With r²SCAN+rVV10, we obtain for hexagonal Te2V (P-6m2) a spin polarization at EF of 4 %.